DFT results

* C10H24P2O4 [C2/m]: RS-DDH calculated band gap 6.80 eV